Computed values

Tm3FeSi3 (space group C2/m) | r²SCAN | mean Bader atomic volume of thulium: 16.2 Å^3 | mean Bader atomic volume of iron: 15.4 Å^3 | mean Bader atomic volume of silicon: 23.1 Å^3
BiRh2Te2 (space group P63/mmc) | r2SCAN+rVV10 | mean Bader atomic volume of bismuth: 21.8 Å^3 | mean Bader atomic volume of rhodium: 18.3 Å^3 | mean Bader atomic volume of tellurium: 28.1 Å^3
LiPtAl2 (space group Fm-3m) | r²SCAN | mean Bader atomic volume of lithium: 3.1 Å^3 | mean Bader atomic volume of platinum: 37.5 Å^3 | mean Bader atomic volume of aluminum: 7.4 Å^3
Rb2NaCu2F7 (space group I4/mmm) | r2SCAN+U | mean Bader atomic volume of rubidium: 24.5 Å^3 | mean Bader atomic volume of sodium: 9.8 Å^3 | mean Bader atomic volume of copper: 8.4 Å^3 | mean Bader atomic volume of fluorine: 14.4 Å^3
La5Fe3Ga2 (space group I213) | r²SCAN | mean Bader atomic volume of lanthanum: 25.9 Å^3 | mean Bader atomic volume of iron: 22.0 Å^3 | mean Bader atomic volume of gallium: 24.0 Å^3
C6H6CuN5 (space group Pmmn) | r2SCAN+rVV10 | mean Bader atomic volume of copper: 12.5 Å^3 | mean Bader atomic volume of carbon: 9.6 Å^3 | mean Bader atomic volume of nitrogen: 19.5 Å^3 | mean Bader atomic volume of hydrogen: 6.1 Å^3
Cr5Rh6Ir (space group Immm) | r²SCAN | mean Bader atomic volume of chromium: 10.2 Å^3 | mean Bader atomic volume of rhodium: 15.9 Å^3 | mean Bader atomic volume of iridium: 16.4 Å^3
La11In9Al4 (space group Cmmm) | r²SCAN | mean Bader atomic volume of lanthanum: 26.0 Å^3 | mean Bader atomic volume of indium: 34.7 Å^3 | mean Bader atomic volume of aluminum: 25.0 Å^3
CrB-type MnB | r²SCAN | mean Bader atomic volume of manganese: 8.9 Å^3 | mean Bader atomic volume of boron: 7.8 Å^3
Ta11W (space group Cmmm) | r²SCAN | mean Bader atomic volume of tantalum: 17.6 Å^3 | mean Bader atomic volume of tungsten: 20.4 Å^3
SrAuZn2In (space group I4mm) | r²SCAN | mean Bader atomic volume of strontium: 20.1 Å^3 | mean Bader atomic volume of gold: 29.3 Å^3 | mean Bader atomic volume of zinc: 18.5 Å^3 | mean Bader atomic volume of indium: 27.4 Å^3
SrMgIn2Ga2 (space group P-3m1) | r²SCAN | mean Bader atomic volume of strontium: 20.9 Å^3 | mean Bader atomic volume of magnesium: 8.3 Å^3 | mean Bader atomic volume of indium: 31.0 Å^3 | mean Bader atomic volume of gallium: 27.6 Å^3
Y3InS6 (space group Cmc21) | r²SCAN | mean Bader atomic volume of yttrium: 14.7 Å^3 | mean Bader atomic volume of indium: 18.8 Å^3 | mean Bader atomic volume of sulfur: 28.9 Å^3
Li2BaSiSe4 (space group I-42m) | r2SCAN+rVV10 | mean Bader atomic volume of lithium: 4.2 Å^3 | mean Bader atomic volume of barium: 27.0 Å^3 | mean Bader atomic volume of silicon: 8.0 Å^3 | mean Bader atomic volume of selenium: 38.9 Å^3
Sr3IBr5 (space group Cmmm) | r2SCAN+rVV10 | mean Bader atomic volume of strontium: 19.9 Å^3 | mean Bader atomic volume of iodine: 58.0 Å^3 | mean Bader atomic volume of bromine: 46.4 Å^3
Cs2PtI4Br2 (space group I4/mmm) | r2SCAN+rVV10 | mean Bader atomic volume of cesium: 37.5 Å^3 | mean Bader atomic volume of platinum: 17.7 Å^3 | mean Bader atomic volume of iodine: 44.2 Å^3 | mean Bader atomic volume of bromine: 36.8 Å^3
NiTiO3 (space group P1) | r2SCAN+U | mean Bader atomic volume of nickel: 8.8 Å^3 | mean Bader atomic volume of titanium: 6.9 Å^3 | mean Bader atomic volume of oxygen: 11.6 Å^3
Y4PSe3 (space group I4/mmm) | r²SCAN | mean Bader atomic volume of yttrium: 15.9 Å^3 | mean Bader atomic volume of phosphorus: 31.8 Å^3 | mean Bader atomic volume of selenium: 31.4 Å^3
MnPt9Sb2 (space group P4/mmm) | r²SCAN | mean Bader atomic volume of manganese: 9.9 Å^3 | mean Bader atomic volume of platinum: 17.0 Å^3 | mean Bader atomic volume of antimony: 14.9 Å^3
NbFe3 (space group R-3m) | r²SCAN | mean Bader atomic volume of niobium: 15.1 Å^3 | mean Bader atomic volume of iron: 12.7 Å^3
Hf3Zr3FeGa2 (space group P-62m) | r²SCAN | mean Bader atomic volume of hafnium: 18.8 Å^3 | mean Bader atomic volume of zirconium: 17.0 Å^3 | mean Bader atomic volume of iron: 20.5 Å^3 | mean Bader atomic volume of gallium: 23.7 Å^3
NbMn4Rh (space group F-43m) | r²SCAN | mean Bader atomic volume of niobium: 15.1 Å^3 | mean Bader atomic volume of manganese: 12.4 Å^3 | mean Bader atomic volume of rhodium: 19.2 Å^3
Hg4AsI5 (space group Cmce) | r2SCAN+rVV10 | mean Bader atomic volume of mercury: 26.2 Å^3 | mean Bader atomic volume of arsenic: 21.8 Å^3 | mean Bader atomic volume of iodine: 46.2 Å^3
Li2HfAl9 (space group P4/mmm) | r²SCAN | mean Bader atomic volume of lithium: 3.3 Å^3 | mean Bader atomic volume of hafnium: 17.0 Å^3 | mean Bader atomic volume of aluminum: 19.0 Å^3
TlBiCdCl6 (space group P-31c) | r2SCAN+rVV10 | mean Bader atomic volume of thallium: 32.7 Å^3 | mean Bader atomic volume of bismuth: 20.5 Å^3 | mean Bader atomic volume of cadmium: 15.9 Å^3 | mean Bader atomic volume of chlorine: 33.6 Å^3
BaSrGe (space group P4/nmm) | r²SCAN | mean Bader atomic volume of barium: 35.4 Å^3 | mean Bader atomic volume of strontium: 22.5 Å^3 | mean Bader atomic volume of germanium: 55.0 Å^3
YAlSi (space group P-6m2) | r²SCAN | mean Bader atomic volume of yttrium: 16.4 Å^3 | mean Bader atomic volume of aluminum: 12.3 Å^3 | mean Bader atomic volume of silicon: 31.6 Å^3
Zr13Co2 (space group P-1) | r²SCAN | mean Bader atomic volume of zirconium: 21.5 Å^3 | mean Bader atomic volume of cobalt: 22.5 Å^3
YNbPd2Sn2 (space group Pmn21) | r²SCAN | mean Bader atomic volume of yttrium: 15.7 Å^3 | mean Bader atomic volume of niobium: 16.8 Å^3 | mean Bader atomic volume of palladium: 23.1 Å^3 | mean Bader atomic volume of tin: 26.0 Å^3
rock salt BaSe | r2SCAN+rVV10 | mean Bader atomic volume of barium: 28.5 Å^3 | mean Bader atomic volume of selenium: 43.6 Å^3
Ba2IrSi (space group P-3m1) | r²SCAN | mean Bader atomic volume of barium: 30.2 Å^3 | mean Bader atomic volume of iridium: 37.1 Å^3 | mean Bader atomic volume of silicon: 26.1 Å^3
Tl3AgTe2 (space group P21/c) | r2SCAN+rVV10 | mean Bader atomic volume of thallium: 29.7 Å^3 | mean Bader atomic volume of silver: 21.3 Å^3 | mean Bader atomic volume of tellurium: 36.6 Å^3